Computed values

According to r2SCAN meta-GGA, CuBSe2 [Pna2_1] has a nonpolar reference energy per atom above the polar state of 180 meV per atom.